Simulation summary

According to r²SCAN+rVV10, ZnCaRbCl5 (No. 15) has an electron effective mass of 0.50 m0.
According to DFT-r2SCAN, Ga2SiO5 (No. 2) (temperature: 300) has a lattice thermal conductivity along the most conductive direction at room temperature (BTE, r2SCAN) of 9.30 W/(m K), an isotopically pure average lattice thermal conductivity at room temperature (r2SCAN, BTE) of 8.06 W/(m K), a four-phonon scattering rate of heat-carrying phonons normalized to their total rate at room temperature (Boltzmann equation, r2SCAN functional) of 4.4 %, a r2SCAN BTE mean free path Λ50 at 50% thermal conductivity accumulation at room temperature of 88.9 nm, a lattice thermal conductivity along the a axis at room temperature from the Boltzmann transport equation with r2SCAN of 7.41 W/(m K) and a b-axis κl at room temperature obtained by solving the BTE with the r²SCAN functional of 8.45 W/(m K).
According to DFT-HSE06, AlGa2AsSb2 (No. 119) (remark: without LO-TO splitting) has a highest Γ-point phonon frequency of 268 cm-1.
At the DFT-HSE06 level, MgBaSi (No. 62) shows a theoretical Eg (direct) of 0.36 eV, a theoretical SOC-corrected band gap of 0.35 eV and a theoretical Eg^dir (with SOC) of 0.35 eV.
At the r²SCAN+rVV10 with HSE06 band edges level, KZnF3 (100) with a Sn (110) overlayer (remark: this method failed a lab check: a barrier's change between two metals on one substrate) shows an n-SBH of 2.99 eV and a p-SBH of 3.38 eV.
According to r²SCAN+rVV10, GaSiAsSe (P3m1) (at 600 K) has a force from third-order IFCs as % of that from second-order IFCs at classical thermal displacements of 22, a 100 × τ_4ph⁻¹/τ_total⁻¹ for heat-carrying modes of 15 and a percentage of κ_lat carried by phonon coherences of 0.00.
At the DFT-r2SCAN level, AlCoV6 (No. 200) shows a bulk modulus K of 199 GPa.
At the DFT-r2SCAN level, TiZr6Sb2 (No. 189) shows an intensity reflection coefficient at 450 nm of 47 %, an intensity reflection coefficient at 550 nm of 53 %, an intensity reflection coefficient at 633 nm of 62 % and an intensity reflection coefficient at 650 nm of 62 %.
At the DFT-r2SCAN level, InRhTiMg (No. 99) shows a volume of 18 Å3/atom.
At the r²SCAN+rVV10 level, CsP7 (Pbcm) shows a bulk modulus K of 19 GPa.
According to r²SCAN+rVV10, the TaN (10-11) [P-62m]/Bi4Ge3O12 (110) interface has a closest atomic contact across the interface of 1.86 Å and an interfacial dipole of -0.33 eV.
According to DFT-HSE06, SrIr2Ge2 (I4/mmm) has a theoretical energy gap of 0.0 eV.
According to DFT-HSE06, the F_O defect in CaFe2O4-type Co2CaO4 (4c position, (x, y, z) = (0.3, 0.25, 0.85)) (remark: further charges may be stable) has a (+/0) thermodynamic transition level above the valence band edge of 1.36 eV and a donor ionization energy (+/0) of 2.20 eV.
At the r²SCAN+rVV10 level, Fd-3m La2Hf2O7(110) on P63/mmc Ti(0001) (remark: this method missed its lab check) shows an out-of-plane static εr of the film of 25.2.
At the HSE06+SOC level, the In0.9375Ga0.0625As0.375P0.625/InAlAs (In content 50%) heterojunction on InP(001) shows a CBO (second layer − the first layer) of 0.399 eV, a VBO (first layer − the second layer) of 0.059 eV, a theoretical bandgap of the first layer of 0.971 eV and a theoretical bandgap of the second layer of 1.429 eV.
At the r²SCAN+rVV10 level, PdRaCl5 (No. 71) shows an electron mass parallel to the a-axis of 0.054 m0, an electron effective mass along the b axis of 2.0 m0 and an electron effective mass along c of 15 m0.
At the DFT-r2SCAN level, Ce3AlS6 (Cmc21) shows an average QTAIM atomic volume of Ce of 20.6 Å3, an average QTAIM atomic volume of Al of 5.4 Å3 and an average QTAIM atomic volume of S of 31.2 Å3.
According to DFT-r2SCAN, LaFe2Ga2C (P4/mmm) has a volume-normalised absorption cross-section of a small spherical particle in water over 400–700 nm of 15 μm²/μm³ and a volume-normalised absorption cross-section of a small spherical particle in water over 700–1350 nm of 4.4 μm²/μm³.
According to r²SCAN+rVV10, the Ca4Sb2O (001)/cubic GaN (110) interface has an ideal work of separation (W_sep) of 1.60 J/m², a closest atomic contact across the interface of 2.30 Å and an interfacial dipole of -0.78 eV.
According to DFT-r2SCAN, the (100) face of Nb3Ho2Si4 (No. 14) has a surface energy γ of 1.7 J/m².
According to DFT-HSE06, NiBiTlCl6 (No. 149) has a theoretical energy gap of 3.6 eV.
According to DFT-r2SCAN, IrNiYb (No. 74) has an interband ε2 at 3 eV of 13 and an interband ε2 at 5 eV of 6.6.
According to r²SCAN+rVV10, the (0001) face of In3Se4 (No. 166) (Se-terminated, with In beneath) has a surface energy γ of 0.1 J/m².
According to DFT (LDA), MgSc2SnO6 (R3) (at 12 GPa) has a volume of 10 Å3/atom.
At the DFT-r2SCAN level, Cu15Nb2V3Se20 (P-42m) shows a Cu 3d PDOS per atom integrated over occupied states of 9.7, a DOS-weighted average of E − E_VBM over occupied Cu 3d states of -2.44 eV, a Nb 4d PDOS per atom integrated over occupied states of 4.2, a DOS-weighted average of E − E_VBM over occupied Nb 4d states of -3.30 eV, a V 3d PDOS per atom integrated over occupied states of 3.9 and a DOS-weighted average of E − E_VBM over occupied V 3d states of -2.51 eV.
According to r²SCAN+rVV10, Rb2Te3 (No. 62) has a bulk-to-shear modulus ratio of 1.95, a speed of sound (longitudinal) of 2.40 km s⁻¹, a vt of 1.33 km s⁻¹, an average elastic wave velocity vm of 1.48 km s⁻¹, a Debye temperature of 129 K and a minimum phonon thermal conductivity of 0.24 W/(m K).
At the r²SCAN+rVV10 shifted to the HSE06 gap level, AgH3F6 (P-1) shows a n∞ of 1.78, a high-frequency dielectric constant of 3.16, a refractive index at 589 nm of 1.97, a birefringence Δn at long wavelengths of 0.398, a birefringence (λ = 589 nm) of 0.646 and a photon energy at which the direct absorption coefficient reaches 1 μm⁻¹ of 2.32 eV.
At the DFT-r2SCAN level, Be2Na4K2O5 (No. 136) shows an electron eff. mass (ab plane) of 0.44 m0 and an electron effective mass along c of 0.49 m0.
At the DFT-HSE06 level, VEu3O6 (No. 36) shows a theoretical band gap in one spin channel of 5.70 eV.
According to DFT-r2SCAN, RuLa2CaSr (No. 123) has an E above hull of 58 meV/atom, a cohesive energy of 3.74 eV per atom and a ρ_calc of 4.58 g cm⁻³.
At the vdW-DF3-opt2 level, calcium thioaluminate (No. 166) (shear strain of +1.5% between the [1-100] and [0001] directions) shows a lowest zone-centre optic mode frequency (negative when imaginary) of 54.93 cm-1.
According to PET-OMat-S (machine-learned potential), BaAuGe2 (R-3m) has an elastic stiffness coefficient c44 of 30.51 GPa, a Poisson's ratio νH in the Hill approximation of 0.294, a longitudinal wave velocity of the polycrystalline aggregate of 3.191 km s⁻¹, a polycrystalline shear wave velocity of 1.722 km s⁻¹ and a θD from elastic constants of 194.3 K.